{"formula": "Ir3Ca2P", "sg": "R-3m", "xc": "DFT (r2SCAN)", "magnetic moment [μB per formula unit]": 0.00}
{"formula": "PdNiMg2Sb2", "sg": "R3m", "xc": "r2SCAN+rVV10", "net magnetic moment per f.u. [μB]": 0.00}
{"formula": "Co3Fe4Mn", "sg": "Pm", "xc": "DFT (r2SCAN)", "remark": "another spin order may be lower", "total magnetic moment [μB per formula unit]": 19.02}
{"formula": "Ca3ZrTi2Si3O15", "sg": "C2/c", "xc": "PBE0", "net magnetic moment per f.u. [μB]": 0.00}